Ti3PtN in Pm-3m, cubic
functional: r2SCAN+SOC
density of states within about 0.2 eV of the Fermi energy: 0.600 states/eV per atom

Ba2Au2Al6Ge3 in I4mm, tetragonal
functional: r²SCAN
C11: 123 GPa
C12: 33.0 GPa
C13: 41.3 GPa
C33: 73.8 GPa
C44: 23.4 GPa
C66: 35.4 GPa

Cu2MoO5 in C2/c, monoclinic
functional: r²SCAN
atomic volume: 12 Å³ per atom

BaAu3Bi3 in P63/m, hexagonal
functional: Meep, on r2SCAN
image contrast of the mask's dense lines: 94.3 %
mask ΔBF between two pitches: 10.8 nm

Bi7Te in P-3m1
functional: r2SCAN+rVV10
second-largest principal plasma energy ħω_p as a fraction of the largest: 1
flat-surface solar absorptance: 29 %
T_vis (daylight, 10 nm thick film): 9 %
plasmonic figure of merit −ε′/ε″ at 633 nm: 0.25
optical reflectivity at a wavelength of 633 nm: 73 %
reflectance contrast between polarisations at 633 nm: 4 points

cubic CuAu3(111) on a monoclinic MoO2(010) substrate
functional: r2SCAN+rVV10
work of separation W_sep: 0.967 J m⁻²
shortest interatomic distance across the interface: 1.94 Å
ΔΦ (film relative to the substrate): -0.891 eV

Ca4Ni in Pm-3m, cubic
functional: r²SCAN
Re(ε) at 633 nm: -7.8
imaginary part of the dielectric constant at a wavelength of 633 nm: 8.4

Mn2(PO4)3 in R-3
functional: r2SCAN+U
magnetic moment: 0.1 μ_B/atom

NaGdO2 in I41/amd, tetragonal
functional: r²SCAN
hydrostatic pressure coefficient of the energy gap: 82.8 meV/GPa
calculated band-gap deformation potential dE_g/d ln V: -7.40 eV
calculated rate of change of the minimum vertical gap with the natural logarithm of volume: -6.84 eV
slope of ln(magnetic moment) vs. ln(volume): 0.03
bulk modulus B: 89.4 GPa

cubic Ti3AlN(111) on a trigonal HfSe2(0001) substrate
functional: r2SCAN+rVV10
shortest interatomic distance across the interface: 2.49 Å
dipole potential step across the interface: -0.43 eV

a-Zr0.7Mg0.3O1.7/4H-SiC interface
functional: r2SCAN with hybrid band edges
remark: a learned potential made the glass
valence band offset (barrier for holes): 2.272 eV

zinc-blende ZnSe, vacancy–N defect pair (V_Zn–N_Se)
functional: HSE06
remark: the host may rearrange around N_Se–v_Zn(+1); the host may rearrange around N_Se–v_Zn(0); N_Se–v_Zn can rearrange into a lower defect
metastable charge-state transition level (+1/0) referenced to the VBM: 0.82 eV
metastable donor ionization energy (+1/0): 1.59 eV

Nb3Pt4 in I4/mmm, tetragonal
functional: PET-OMAD-S (machine-learned potential)
atomic volume: 16 Å³ per atom

La3AlTiS7 in P63
functional: HSE06
calculated energy gap: 1.2 eV

monoclinic ZrO2 in P21/c, La on Zr's site next to Sr on Zr's site
functional: HSE06
net spin magnetic moment ms at defect charge -3: 0 μB

Rb4SnO4 in P-1, triclinic, n-type conduction
functional: HSE06 with spin–orbit coupling
S (300 K, doping 1e+18 cm⁻³): -380 μV/K
S (300 K, doping 1e+19 cm⁻³): -192 μV/K
S (300 K, doping 1e+20 cm⁻³): -58 μV/K